{"compound": "K2PaWO6", "space_group": "Fm-3m", "method": "r2SCAN meta-GGA", "average Bader charge of K [e]": 0.84, "average Bader charge of Pa [e]": 2.89, "average Bader charge of W [e]": 2.91, "average Bader charge of O [e]": -1.25}
{"compound": "FeV₆Ge", "space_group": "Pm-3, No. 200", "method": "r2SCAN meta-GGA", "average Bader charge of V [e]": 0.46, "average Bader charge of Fe [e]": -1.31, "average Bader charge of Ge [e]": -1.43}
{"compound": "Sr2CuHfS5", "space_group": "Cmc21", "method": "r2SCAN meta-GGA", "average Bader charge of Sr [e]": 1.54, "average Bader charge of Cu [e]": 0.59, "average Bader charge of Hf [e]": 2.26, "average Bader charge of S [e]": -1.19}
{"compound": "GaAgSr₂", "space_group": "P4/mmm, No. 123", "method": "r2SCAN meta-GGA", "average Bader charge of Sr [e]": 1.28, "average Bader charge of Ag [e]": -1.20, "average Bader charge of Ga [e]": -1.36}
{"compound": "C₈H₇BrO₄", "space_group": "P2₁/c, No. 14", "method": "r2SCAN+rVV10", "average Bader charge of C [e]": 0.51, "average Bader charge of H [e]": 0.08, "average Bader charge of O [e]": -1.18, "average Bader charge of Br [e]": 0.05}
{"compound": "Ni₅Mg₇Y", "space_group": "Imm2, No. 44", "method": "r2SCAN meta-GGA", "average Bader charge of Y [e]": 1.43, "average Bader charge of Mg [e]": 1.34, "average Bader charge of Ni [e]": -2.16}
{"compound": "MoO₅S", "space_group": "P-1, No. 2", "method": "r2SCAN+U", "average Bader charge of Mo [e]": 2.43, "average Bader charge of S [e]": 4.13, "average Bader charge of O [e]": -1.31}
{"compound": "Al₄Zn₆Sr", "space_group": "P-6m2, No. 187", "method": "r2SCAN meta-GGA", "average Bader charge of Sr [e]": 1.35, "average Bader charge of Zn [e]": -0.55, "average Bader charge of Al [e]": 0.48}
{"compound": "Pt₂PdIr", "space_group": "P4/mmm, No. 123", "method": "r2SCAN meta-GGA", "average Bader charge of Ir [e]": 0.16, "average Bader charge of Pd [e]": 0.08, "average Bader charge of Pt [e]": -0.12}
{"compound": "Pu₂PaNa₃Se₆", "space_group": "C2/m, No. 12", "method": "r2SCAN+rVV10", "average Bader charge of Na [e]": 0.86, "average Bader charge of Pa [e]": 2.06, "average Bader charge of Pu [e]": 1.61, "average Bader charge of Se [e]": -1.31}
{"compound": "GaIrFe₂", "space_group": "F-43m, No. 216", "method": "r2SCAN meta-GGA", "average Bader charge of Fe [e]": 0.41, "average Bader charge of Ir [e]": -1.28, "average Bader charge of Ga [e]": 0.47}
{"compound": "Rb₃GePSe₇", "space_group": "P-1, No. 2", "method": "r2SCAN+rVV10", "average Bader charge of Rb [e]": 0.82, "average Bader charge of Ge [e]": 1.00, "average Bader charge of P [e]": 0.55, "average Bader charge of Se [e]": -0.57}
{"compound": "Ag₃Mg₂Sc₂", "space_group": "R-3m, No. 166", "method": "r2SCAN meta-GGA", "average Bader charge of Sc [e]": 1.53, "average Bader charge of Mg [e]": 1.37, "average Bader charge of Ag [e]": -1.93}
{"compound": "Al₃Mn₄Y₂C₃", "space_group": "C2/c, No. 15", "method": "r2SCAN meta-GGA", "average Bader charge of Y [e]": 1.68, "average Bader charge of Mn [e]": 0.57, "average Bader charge of Al [e]": -0.31, "average Bader charge of C [e]": -1.57}
{"compound": "Co3RhIr12", "space_group": "P4/mmm", "method": "r2SCAN meta-GGA", "average Bader charge of Co [e]": 0.63, "average Bader charge of Rh [e]": 0.18, "average Bader charge of Ir [e]": -0.17}
{"compound": "Cu₅Hf₃", "space_group": "P4/mmm, No. 123", "method": "r2SCAN meta-GGA", "average Bader charge of Hf [e]": 1.37, "average Bader charge of Cu [e]": -0.82}
{"compound": "GaIr₂Sr₂Si", "space_group": "P4mm, No. 99", "method": "r2SCAN meta-GGA", "average Bader charge of Sr [e]": 1.27, "average Bader charge of Ir [e]": -1.32, "average Bader charge of Ga [e]": -0.31, "average Bader charge of Si [e]": 0.42}
{"compound": "RhNiLaP₂", "space_group": "P4/nmm, No. 129", "method": "r2SCAN meta-GGA", "average Bader charge of La [e]": 1.57, "average Bader charge of Ni [e]": -0.07, "average Bader charge of Rh [e]": -0.29, "average Bader charge of P [e]": -0.61}
{"compound": "Ga₈Cu₃Sc₃", "space_group": "Immm, No. 71", "method": "r2SCAN meta-GGA", "average Bader charge of Sc [e]": 1.50, "average Bader charge of Cu [e]": -0.34, "average Bader charge of Ga [e]": -0.44}
{"compound": "Cs6PbS4", "space_group": "P63mc", "method": "r2SCAN+rVV10", "average Bader charge of Cs [e]": 0.76, "average Bader charge of Pb [e]": 0.83, "average Bader charge of S [e]": -1.34}
{"compound": "RhAg8", "space_group": "I4/mmm", "method": "r2SCAN meta-GGA", "average Bader charge of Rh [e]": -0.24, "average Bader charge of Ag [e]": 0.03}
{"compound": "SnAlGa", "space_group": "F-43m, No. 216", "method": "r2SCAN meta-GGA", "average Bader charge of Ga [e]": -0.20, "average Bader charge of Al [e]": 0.91, "average Bader charge of Sn [e]": -0.71}
{"compound": "SrCaZnAsP", "space_group": "Cmc21", "method": "r2SCAN meta-GGA", "average Bader charge of Sr [e]": 1.44, "average Bader charge of Ca [e]": 1.40, "average Bader charge of Zn [e]": 0.40, "average Bader charge of As [e]": -1.56, "average Bader charge of P [e]": -1.68}
{"compound": "Au₂Mg₇", "space_group": "P-3m1, No. 164", "method": "r2SCAN meta-GGA", "average Bader charge of Au [e]": -3.50}